Task: estimate the DFT (LDA) result for In₂CuAg₂ in C2/m, No. 12.
Answer: cell volume V (10 atoms) 174.8 Å³

Q: What does DFT (LDA) give for PtS₂ in P3̄m1, No. 164?
A: The volume of the unit cell (Z = 1) is 49.05 Å³.

Q: What does MACE-MPA-0+D3(BJ) (machine-learned potential) give for Sb2SSeTe in P21/m?
A: The unit cell volume (10 atoms) is 277.1 Å³.

Task: estimate the DFT (r2SCAN) result for CrCdSe₂ in I2₁2₁2₁, No. 24.
Answer: unit-cell volume (16 atoms) 400.0 Å³ and volume per atom 25.00 Å³

Task: estimate the DFT (PBEsol) result for CuNiMn₂Sb₂ in R3m, No. 160.
Answer: volume of the conventional unit cell (hexagonal axes, 18 atoms) 309.5 Å³

Q: What does DFT (PBE) give for L12 Pt3Sn in Pm-3m?
A: The unit-cell volume (Z = 1) is 66.81 Å³ and the volume per atom is 16.70 Å³.

Q: What does r2SCAN+rVV10 give for Co6NiTa2Si2 in P3m1?
A: The unit cell volume is 130.2 Å³, the number of atoms in the cell is 11 and the volume per atom is 11.84 Å³.

Task: estimate the DFT (r2SCAN) result for La2Ni4GeP3 in P4mm.
Answer: cell volume (10 atoms) 159.1 Å³

Task: estimate the DFT (r2SCAN) result for Ni₇MgSb₂ in I4/mmm, No. 139.
Answer: volume of the unit cell 280.0 Å³, number of atoms in the cell 20 and volume per atom 14.00 Å³

Q: What does PET-OMat-S (machine-learned potential) give for CuCo₄Ti in F4̄3m, No. 216?
A: The volume of the conventional unit cell (Z = 4) is 288.8 Å³.

Task: estimate the hybrid DFT (HSE06) result for Sc4PdAg2Ga in R-3m.
Answer: cell volume V (hexagonal axes, Z = 3) 463.8 Å³

Q: What does DFT (PBE) give for Sn₄Ge₃C in P4̄3m, No. 215?
A: The unit cell volume (8 atoms) is 209.9 Å³ and the volume per atom is 26.24 Å³.

Q: What does r2SCAN+SOC give for Au₅Pt in Cmmm, No. 65?
A: The unit cell volume (12 atoms) is 203.7 Å³.

Q: What does r2SCAN+U give for CrNaRb₂F₆ in Fm3̄m, No. 225?
A: The unit cell volume is 592.0 Å³, the number of formula units Z is 4 and the volume per atom is 14.80 Å³.

Q: What does rev-vdW-DF2 give for Cs2HgSe2 in Pbam?
A: The volume of the conventional unit cell (10 atoms) is 404.2 Å³.

Task: estimate the revTPSS result for Zr₂Se in P4/nmm, No. 129.
Answer: volume of the unit cell (Z = 2) 126.1 Å³ and volume per atom 21.02 Å³